First-principles data

Ta<sub>6</sub>FeIr intermetallic (Pm-3, no. 200)
functional: PBEsol+DMFT
largest long-lived d-shell local moment in the paramagnetic state: 0.301 μB
instantaneous d-shell moment (maximum over sites): 1.917 μB
quasiparticle mass enhancement 1/Z: 1.129

CaCd<sub>4</sub> intermetallic (Immm, no. 71)
functional: r2SCAN meta-GGA
unscreened Drude plasma frequency ħω_p: 5.83 eV
lowest unscreened intraband plasma energy over electric-field directions: 4.75 eV
energy of the lowest plasmon mode: 8.50 eV
plasmonic quality factor −ε<sub>1</sub>/ε<sub>2</sub> at 633 nm: 0.59
fraction of incident sunlight absorbed by an opaque specimen: 30 %
light transmittance τ<sub>v</sub> of a 10 nm layer: 24 %

barium gallium tin sulfide (Ba<sub>2</sub>GaSnS<sub>5</sub>) (Cmc2<sub>1</sub>, no. 36)
functional: r²SCAN+rVV10
bulk modulus K: 48 GPa

Fm-3m LaH2(111) on Fm-3m TiN(100)
functional: r²SCAN+rVV10
separation work: 1.18 J/m^2
shortest interatomic distance across the interface: 1.92 angstrom
ΔΦ (film relative to the substrate): -0.254 eV

Pd4AuIn (C2/m), +1.6% biaxial strain in the (001) plane, other dimensions held
functional: DFT (PBEsol)
electronic density of states near the Fermi level (within about 0.2 eV): 0.505 states/eV per atom
elastic strain energy: 9.268 meV atom⁻¹
average in-plane stress (tensile positive): 5.747 GPa

GaMo4Se8 (F-43m)
functional: r2SCAN meta-GGA
crystallographic density D<sub>x</sub>: 6.69 g/cm³

Sr3Sn2O7 (Cmcm)
functional: r2SCAN meta-GGA
remark: has imaginary modes
ion-clamped dielectric constant: 3.76
n: 1.94
double refraction: 0.019
reflectivity below the band gap: 0.102
electronic dipole polarizability: 19.5 Å³ per formula unit
highest LO frequency of the IR-active modes: 761 1/cm

Lu<sub>4</sub>PdGa<sub>12</sub> intermetallic (Im-3m, no. 229)
functional: r2SCAN meta-GGA
bulk modulus K: 90 GPa

Ca<sub>3</sub>GeSe<sub>4</sub> (Pmm2, no. 25)
functional: r²SCAN+rVV10 and r²SCAN
maximum longitudinal piezoelectric coefficient e<sub>33</sub>*: 1.23 C/m²
largest longitudinal piezoelectric modulus d: 12.6 pC/N
largest shear piezoelectric modulus d: 32.7 pC/N
magnitude of the hydrostatic piezoelectric coefficient d<sub>h</sub>: 3.9 pC/N
largest longitudinal open-circuit electric field per unit uniaxial stress: 46.8 mV m/N
max. thickness-mode k²: 4.0 %

niobium iron antimonide (Nb<sub>6</sub>FeSb<sub>2</sub>) (P-62m, no. 189)
functional: DFT (PBEsol)
softest optical mode frequency at q = 0 (negative if unstable): 56.33 1/cm

chromium iron sulfide (CrFe<sub>2</sub>S<sub>4</sub>) (Cm, no. 8)
functional: MACE-MPA-0 (machine-learned potential)
remark: without LO-TO splitting
highest phonon wavenumber at q = 0 (without LO–TO splitting): 352 1/cm

MgHfN2 (I41/amd), +3.6% uniaxial strain along [100]
functional: r2SCAN meta-GGA
c-axis length: 9.023 angstrom
crystallographic density D<sub>x</sub>: 8.508 g/cm³
average nearest-neighbour interatomic distance: 2.175 angstrom
minimum distance from Hf to its nearest neighbors: 2.165 angstrom
longest Hf bond length in the first coordination shell: 2.283 angstrom
strain averaged over the two transverse directions: -0.871 %

La<sub>2</sub>RuAgGa intermetallic (P2<sub>1</sub>/m, no. 11)
functional: r2SCAN meta-GGA
plasma energy ħω_p: 2.97 eV
√⟨v_F²⟩: 3.77 ×10⁵ m/s
ρ<sub>0λ</sub> product: 22.3 ×10⁻¹⁶ Ω m²
lowest plasma frequency ω<sub>p</sub>: 2.41 eV
max. plasma freq.: 3.52 eV
ρλ product along the best axis: 17.0 ×10⁻¹⁶ Ω m²

Ba<sub>2</sub>MgAsP (Cmc2<sub>1</sub>, no. 36)
functional: r²SCAN+rVV10
average Ba Bader charge: 1.29 e
average Mg Bader charge: 1.55 e
average As Bader charge: -2.07 e
average P Bader charge: -2.05 e

scandium silver sulfide (ScAgS<sub>2</sub>) (C2, no. 5)
functional: DFT (PBEsol)
formation energy per atom: -1.27 eV/atom

Sr<sub>4</sub>Pt intermetallic (P2/m, no. 10), at the lattice parameters of Ba<sub>4</sub>Pt
functional: DFT (PBEsol)
remark: without LO-TO splitting
highest phonon wavenumber at q = 0 (without LO–TO splitting): 119 1/cm